trinickel silicide (Ni3Si) [P6_3/mmc, hexagonal], Fe-on-Ni substitution, 1 in 18 | PET-OMat-S (machine-learned potential) | substitution energy: 0.50 eV
rock-salt indium(II) telluride, I-on-Te substitution, 1 in 16 | HSE06 hybrid DFT (remark: doubtful: it includes the strain energy of another functional's geometry) | substitution energy: 0.28 eV
W4STe7 [Cm, monoclinic], Bi-on-Te substitution (site 2 of 7), 1 in 14 | r²SCAN+rVV10 | substitution energy: 1.53 eV
La2AlSi [Pmc2_1, orthorhombic], Ge-on-Si substitution, 1 in 8 | GAM (remark: doubtful: it includes the strain energy of another functional's geometry) | substitution energy: -0.26 eV